Computed values

monoclinic Ag₃CdI₃ [C2/m] | AMSET (on r2SCAN's bands) | electron drift mobility in the photodiode 53.0 cm²/(V s) | hole drift mobility in the photodiode 4.1 cm²/(V s)
tetragonal ordered Mg₀.₅Zn₀.₅S [P4̄m2] | AMSET (on r2SCAN's bands) | electron drift mobility in the photodiode 195.6 cm²/(V s) | hole drift mobility in the photodiode 15.8 cm²/(V s)